According to HSE, NbCaLi2F8 (I-4) has a maximum absolute local magnetic moment on Nb (atomic-sphere integration) of 0.56 Bohr magnetons.
At the HSE level, Hg2KRb3F9 (P-3m1) shows a maximum absolute local magnetic moment on Hg (atomic-sphere integration) of 0.17 Bohr magnetons and a maximum absolute local magnetic moment on F (atomic-sphere integration) of 0.12 Bohr magnetons.
At the HSE level, Zn2NaRb3F9 (P-3m1) shows a maximum absolute local magnetic moment on Zn (atomic-sphere integration) of 0.14 Bohr magnetons and a maximum absolute local magnetic moment on F (atomic-sphere integration) of 0.11 Bohr magnetons.
At the HSE level, AuHgBr4 (C2/c) shows a maximum absolute local magnetic moment on Au (atomic-sphere integration) of 0.39 Bohr magnetons and a maximum absolute local magnetic moment on Br (atomic-sphere integration) of 0.12 Bohr magnetons.
At the HSE level, MnYBa2O6 (Fm-3m) shows a maximum absolute local magnetic moment on Mn (atomic-sphere integration) of 2.57 Bohr magnetons and a maximum absolute local magnetic moment on O (atomic-sphere integration) of 0.18 Bohr magnetons.
According to HSE, Fr2VBr6 (I4/mmm) has a maximum absolute local magnetic moment on V (atomic-sphere integration) of 1.04 Bohr magnetons.
According to HSE, AgMgGe2O6 (C2/c) has a maximum absolute local magnetic moment on Ag (atomic-sphere integration) of 0.53 Bohr magnetons and a maximum absolute local magnetic moment on O (atomic-sphere integration) of 0.14 Bohr magnetons.
At the HSE level, V2TaBaO8 (P1) shows a maximum absolute local magnetic moment on V (atomic-sphere integration) of 0.65 Bohr magnetons.
At the HSE level, Cu2Ca3O4Cl2 (I4/mmm) shows a maximum absolute local magnetic moment on Cu (atomic-sphere integration) of 0.66 Bohr magnetons.
At the HSE level, Ag5Mn2Cl12 (C2/m) shows a maximum absolute local magnetic moment on Mn (atomic-sphere integration) of 4.44 Bohr magnetons, a maximum absolute local magnetic moment on Ag (atomic-sphere integration) of 0.36 Bohr magnetons and a maximum absolute local magnetic moment on Cl (atomic-sphere integration) of 0.13 Bohr magnetons.
At the HSE level, Mg4CuO5 (C2/m) shows a maximum absolute local magnetic moment on Cu (atomic-sphere integration) of 0.72 Bohr magnetons.
According to HSE, VRbFr2F6 (R-3m) has a maximum absolute local magnetic moment on V (atomic-sphere integration) of 1.55 Bohr magnetons.
At the HSE level, TlCr2Cl6 (P21/m) shows a maximum absolute local magnetic moment on Cr (atomic-sphere integration) of 3.15 Bohr magnetons.
At the HSE level, Li2FeVP2O8 (P21/m) shows a maximum absolute local magnetic moment on Fe (atomic-sphere integration) of 3.47 Bohr magnetons and a maximum absolute local magnetic moment on V (atomic-sphere integration) of 2.27 Bohr magnetons.
According to HSE, CeLaRb2O4 (P2/m) has a maximum absolute local magnetic moment on Ce (atomic-sphere integration) of 0.94 Bohr magnetons.
According to HSE, NaTl2TiCl6 (P-1) has a maximum absolute local magnetic moment on Ti (atomic-sphere integration) of 0.82 Bohr magnetons.
According to HSE, Fe3P4O14 (P1) has a maximum absolute local magnetic moment on Fe (atomic-sphere integration) of 4.03 Bohr magnetons and a maximum absolute local magnetic moment on O (atomic-sphere integration) of 0.12 Bohr magnetons.
According to HSE, V2NaCl6 (C2/m) has a maximum absolute local magnetic moment on V (atomic-sphere integration) of 2.42 Bohr magnetons.
According to HSE, ordered Na1.5Li0.5MnO3 (C2/m) has a maximum absolute local magnetic moment on Mn (atomic-sphere integration) of 2.69 Bohr magnetons.
At the HSE level, YbOsO3 (Cmcm) shows a maximum absolute local magnetic moment on Yb (atomic-sphere integration) of 0.97 Bohr magnetons and a maximum absolute local magnetic moment on Os (atomic-sphere integration) of 0.54 Bohr magnetons.
At the HSE level, 9M-barium iridate shows a maximum absolute local magnetic moment on Ir (atomic-sphere integration) of 0.49 Bohr magnetons and a maximum absolute local magnetic moment on O (atomic-sphere integration) of 0.15 Bohr magnetons.
According to HSE, MoHg2F5 (C2/m) has a maximum absolute local magnetic moment on Mo (atomic-sphere integration) of 1.12 Bohr magnetons.
According to HSE, V15TiO24 (P1) has a maximum absolute local magnetic moment on V (atomic-sphere integration) of 1.75 Bohr magnetons.
At the HSE level, PaNi2Na2S4 (C2/m) shows a maximum absolute local magnetic moment on Ni (atomic-sphere integration) of 0.59 Bohr magnetons.
According to HSE, IrAg2CsCl8 (P-1) has a maximum absolute local magnetic moment on Ir (atomic-sphere integration) of 0.48 Bohr magnetons, a maximum absolute local magnetic moment on Ag (atomic-sphere integration) of 0.25 Bohr magnetons and a maximum absolute local magnetic moment on Cl (atomic-sphere integration) of 0.20 Bohr magnetons.
According to HSE, Cr4Cu3O12 (Im-3) has a maximum absolute local magnetic moment on Cr (atomic-sphere integration) of 1.91 Bohr magnetons and a maximum absolute local magnetic moment on O (atomic-sphere integration) of 0.13 Bohr magnetons.
According to HSE, InCe3Na3S8 (R-3m) has a maximum absolute local magnetic moment on Ce (atomic-sphere integration) of 0.98 Bohr magnetons.
According to HSE, Rb6VP4 (P63mc) has a maximum absolute local magnetic moment on V (atomic-sphere integration) of 0.37 Bohr magnetons and a maximum absolute local magnetic moment on P (atomic-sphere integration) of 0.17 Bohr magnetons.
At the HSE level, TcZn2CaN4 (Pmn21) shows a maximum absolute local magnetic moment on Tc (atomic-sphere integration) of 0.45 Bohr magnetons.
At the HSE level, Fe4OF6 (P-1) shows a maximum absolute local magnetic moment on Fe (atomic-sphere integration) of 3.50 Bohr magnetons.
At the HSE level, Mg3FeO4 (C2/m) shows a maximum absolute local magnetic moment on Fe (atomic-sphere integration) of 3.43 Bohr magnetons.
According to HSE, Ti2CaS4 (P-1) has a maximum absolute local magnetic moment on Ti (atomic-sphere integration) of 0.79 Bohr magnetons.